B4N2AsP in Pm by SevenNet-0 (machine-learned potential) -> volume of the conventional unit cell (8 atoms) 72.41 Å³
KLuTe2 in R-3m by GGA-PBEsol -> cell volume (hexagonal axes) 399.1 Å³, number of formula units Z 3
C10H8O4 in P-1 by r²SCAN+rVV10 -> unit-cell volume (Z = 2) 428.1 Å³
LiTiW3Si8N16 in P63/mmc by r²SCAN -> conventional cell volume 607.3 Å³, number of atoms in the cell 58
Sn3Ge7Si6 in R3m by r²SCAN -> unit-cell volume (hexagonal axes) 1145 Å³, number of formula units Z 3, volume per atom 23.86 Å³
BaPt2Zn3 in P6/mmm by PET-MAD-S 1.6 (machine-learned potential) -> cell volume V (Z = 1) 117.7 Å³
CdBeTe2 in Pmn21 by r²SCAN+rVV10 -> conventional cell volume 222.8 Å³, number of formula units Z 2
ZnGeHf2O6 in R3 by MACE-MPA-0 (machine-learned potential) -> unit cell volume (hexagonal axes, Z = 3) 385.6 Å³
RbNaSnSbBr in R3m by HSE06+D3 -> unit cell volume (hexagonal axes, Z = 3) 480.0 Å³, volume per atom 32.00 Å³
La2Ag6Ga3 in P-62m by r²SCAN -> cell volume V 235.6 Å³, number of atoms in the cell 11
Lu6Y4Te15 in C2/m by r²SCAN+D4 -> unit cell volume 1692 Å³, number of atoms in the cell 50, volume per atom 33.85 Å³
HfSi2O6 in C222 by PET-OMat-S+D3(BJ) (machine-learned potential) -> unit cell volume (18 atoms) 306.1 Å³, volume per atom 17.00 Å³
CaBe2Ge2-type LaPt2Ge2 by PET-OMat-S (machine-learned potential) -> unit cell volume (10 atoms) 198.3 Å³
orthorhombic tridymite (SiO2) in C2221 by rigid-ion Morse (force field) -> unit cell volume 364.8 Å³, number of atoms in the cell 24
baryte (BaSO4) by r²SCAN -> unit-cell volume (Z = 4) 348.5 Å³
ordered Al0.25Ga0.75SeF in P3m1 by DFT-LDA -> cell volume V (12 atoms) 242.0 Å³, volume per atom 20.17 Å³